Simulation summary

compound  space group  theory  volume of the conventional unit cell [Å³]  number of atoms in the cell
Co1 Fe2 Ni1  P4/mmm  MEAM (force field)  46.23  4